{"formula": "GdOs2Si2", "sg": "I4/mmm", "xc": "r2SCAN meta-GGA", "unit-cell volume [Å³]": 168.6, "number of atoms in the cell": 10}
{"formula": "In2AlNAs2", "sg": "Imm2", "xc": "PET-MAD-S 1.6 (machine-learned potential)", "volume of the unit cell (12 atoms) [Å³]": 255.2, "volume per atom [Å³]": 21.27}
{"formula": "CrIrAu", "sg": "P4/nmm", "xc": "r2SCAN meta-GGA", "unit cell volume (Z = 2) [Å³]": 90.54}
{"formula": "Li2SO4", "sg": "Fddd", "xc": "MACE-MPA-0+D3(BJ) (machine-learned potential)", "unit cell volume [Å³]": 562.4, "number of atoms in the cell": 56}
{"formula": "Si3GeC4", "sg": "Amm2", "xc": "HSE06 hybrid DFT", "unit cell volume (16 atoms) [Å³]": 177.8, "volume per atom [Å³]": 11.12}
{"formula": "HfV2N3", "sg": "I4/mmm", "xc": "DFT (PBEsol)", "cell volume [Å³]": 116.1, "number of formula units Z": 2}
{"formula": "Pb2Zn2BiSbF2", "sg": "P4mm", "xc": "r2SCAN meta-GGA", "volume of the conventional unit cell (8 atoms) [Å³]": 178.3, "volume per atom [Å³]": 22.29}
{"formula": "NaCl", "sg": "R-3m", "xc": "SevenNet-0 (machine-learned potential)", "unit cell volume (hexagonal axes, Z = 3) [Å³]": 138.0}
{"formula": "KBa4Bi3O", "sg": "I4/mcm", "xc": "DFT (PBE)", "unit cell volume (36 atoms) [Å³]": 1403}
{"formula": "cubic Sr2FeMoO6", "xc": "r2SCAN meta-GGA", "unit cell volume [Å³]": 491.6, "number of formula units Z": 4}
{"formula": "Sc2InC", "sg": "R3m", "xc": "HSE06 hybrid DFT", "conventional cell volume (hexagonal axes) [Å³]": 221.9, "number of formula units Z": 3}
{"formula": "Sr2AcGaO5", "sg": "I4/mcm", "xc": "r2SCAN meta-GGA", "volume of the conventional unit cell [Å³]": 529.2, "number of formula units Z": 4, "volume per atom [Å³]": 14.70}
{"formula": "Ba3GeS5", "sg": "I4/mcm", "xc": "r2SCAN+rVV10", "volume of the unit cell [Å³]": 974.5, "number of atoms in the cell": 36, "volume per atom [Å³]": 27.07}
{"formula": "La4Mn3O12", "sg": "R-3", "xc": "r2SCAN meta-GGA", "unit cell volume (hexagonal axes, Z = 3) [Å³]": 678.3}
{"formula": "MgBePb4S6", "sg": "Cm", "xc": "PET-MAD-S 1.6 (machine-learned potential)", "cell volume V [Å³]": 627.1, "number of atoms in the cell": 24}
{"formula": "CdSnN2", "sg": "I41/amd", "xc": "DFT (PBEsol)", "cell volume (Z = 4) [Å³]": 206.3}